Computed values

r2SCAN+rVV10 predicts that FrHCl₆ (space group C2/m) has an electron mass within layers of 5.4 m_e, an electron density of states mass of 14 m_e, an effective density of conduction states at 300 K of 1.3e+21 per cm³, a distance to the next conduction band of 1.05 eV, a hole mass of 6.4 m_e and a hole mass within layers of 5.5 m_e.

r2SCAN+rVV10 gives GeSiF6 (space group Fmmm) an electron mass within layers of 1.9 m_e, an electron density of states mass of 5.1 m_e, an effective density of conduction states at 300 K of 2.9e+20 per cm³, a distance to the next conduction band of 1.63 eV, a hole mass of 1.6 m_e and a hole mass within layers of 1.1 m_e.